Calculated properties

- tetragonal SnSe2 in I-42d: HSE06 hybrid DFT unit cell volume (12 atoms) 402.4 Å³, volume per atom 33.54 Å³
- orthorhombic SnS in Pnma: DFT (PBEsol) unit cell volume (Z = 4) 187.8 Å³, volume per atom 23.48 Å³
- trigonal TlSnSbBr6 in P312: DFT (PBEsol) unit cell volume 330.4 Å³, number of formula units Z 1
- rhombohedral Y5N in R-3m: WC unit cell volume (hexagonal axes) 460.1 Å³, number of formula units Z 3
- orthorhombic PtSb4 in Ccce: r2SCAN meta-GGA unit cell volume (20 atoms) 510.1 Å³
- PbI2Cl2 in C2/c: r2SCAN+rVV10 unit cell volume (20 atoms) 743.2 Å³, volume per atom 37.16 Å³
- beta-MnO2 in P42/mnm: r2SCAN+U unit cell volume 55.44 Å³, number of formula units Z 2
- cubic TiIn3N4 in Pm-3m: SevenNet-l3i5 (machine-learned potential) unit cell volume (Z = 1) 96.75 Å³, volume per atom 12.09 Å³
- rhombohedral Pb2SeS in R-3m: r2SCAN+rVV10 unit cell volume (hexagonal axes) 331.7 Å³, number of formula units Z 3
- monoclinic Ag3CuTeS in P21/m: HSE06+D3 unit cell volume (Z = 2) 228.1 Å³
- WZ InP: PET-OMAD-S (machine-learned potential) unit cell volume 101.7 Å³, number of formula units Z 2
- monoclinic WMo2N6 in Pm: r2SCAN meta-GGA unit cell volume 951.3 Å³, number of formula units Z 7
- rhombohedral Mn2AlIrO6 in R3: r2SCAN+U unit cell volume (hexagonal axes) 310.8 Å³, number of formula units Z 3
- Sc4Ni2In3Si in Pmm2: r2SCAN meta-GGA unit cell volume 378.0 Å³, number of atoms in the cell 20
- rhombohedral Gd2Y2O4TeF2 in R-3m: r2SCAN meta-GGA unit cell volume (hexagonal axes, Z = 3) 529.6 Å³
- NaTl5I6 in C2/m: r2SCAN+rVV10 unit cell volume (24 atoms) 970.3 Å³
- magnesiochromite (MgCr2O4): HSE06 hybrid DFT unit cell volume (Z = 8) 576.8 Å³
- trigonal ThTe2 in P-3m1: HSE06+D3 unit cell volume 110.6 Å³, number of formula units Z 1, volume per atom 36.85 Å³
- orthorhombic Eu2CdBi2 in Cmc21: DFT (PBEsol) unit cell volume 622.0 Å³, number of atoms in the cell 20
- triclinic Pd3PtSe4S4 in P-1: DFT-LDA (remark: doubtful: it relaxed to a cell whose proportions differ from the given one's by over 8%) unit cell volume (Z = 1) 226.6 Å³
- monoclinic Al5Ga in C2: r2SCAN+SOC unit cell volume 548.1 Å³, number of atoms in the cell 24, volume per atom 22.84 Å³
- α-Bi(SeO3)Cl: r2SCAN+rVV10 unit cell volume (Z = 4) 431.0 Å³, volume per atom 17.96 Å³
- monoclinic Ni2CuTe6 in C2/m: rVV10 unit cell volume 436.8 Å³, number of formula units Z 2, volume per atom 24.27 Å³
- orthorhombic GeSnSSe in Pmm2: PET-OMAD-S (machine-learned potential) unit cell volume 94.17 Å³, number of formula units Z 1
- orthorhombic MgHfTiO5 in Cmc21: SevenNet-0 (machine-learned potential) unit cell volume (32 atoms) 403.3 Å³, volume per atom 12.60 Å³
- hexagonal ZrNiAl in P-62m: r2SCAN meta-GGA unit cell volume (9 atoms) 142.6 Å³, volume per atom 15.84 Å³
- Zn2PdNi in P4/mmm: r2SCAN meta-GGA unit cell volume (Z = 1) 51.32 Å³
- RhCo2CuAl4 in R-3m: DFT (PBEsol) unit cell volume (hexagonal axes) 292.5 Å³, number of formula units Z 3
- cubic Si3Ge5 in P-43m: SCAN unit cell volume (8 atoms) 173.6 Å³, volume per atom 21.70 Å³
- orthorhombic TaW2Ge6 in C222: r2SCAN meta-GGA unit cell volume 276.9 Å³, number of atoms in the cell 18
- tetragonal LiLa8Hf15Ir16 in P-4m2: DFT (PBEsol) unit cell volume (40 atoms) 868.8 Å³
- trigonal CoCr4Te8 in P-3m1: r2SCAN meta-GGA unit cell volume (Z = 1) 327.2 Å³